Simulation summary

At the HSE06+BSE level, ordered Hf0.75Zr0.25O2 (P-43m) shows a refractive index at 589 nm with excitons of 2.306.

According to G0W0+BSE, AgBO2 (C2/c) has a refractive index at 589 nm with excitons of 1.961.

At the HSE06+BSE level, Al3P2As (P3m1) (-0.75% uniaxial strain along [1-100]) shows a refractive index at 589 nm with excitons of 3.211.

According to HSE06+BSE, LuS2 (C2/m) has a refractive index at 589 nm with excitons of 2.856.

According to G0W0+BSE, Mg3ZnO4 (Pm-3m) (-4.5% uniaxial strain along [111]) has a refractive index at 589 nm with excitons of 1.805.

At the G0W0+BSE level, SrGeAs2O8 (C2/m) shows a refractive index at 589 nm with excitons of 1.773.

At the HSE06+BSE level, BeCu2Cl4 (I-42m) (at 16 GPa) shows a refractive index at 589 nm with excitons of 2.076.

At the G0W0+BSE level, SrZrO3 (Pnma) (+2% biaxial strain in the (001) plane) shows a refractive index at 589 nm with excitons of 2.145.